* CTe2 [P42/mnm]: PBEsol+D3(BJ) cell volume V 173.7 Å³, number of formula units Z 2, volume per atom 28.95 Å³
* rhombohedral KZn4Sb3O12 [R3]: r²SCAN cell volume V (hexagonal axes, Z = 3) 751.2 Å³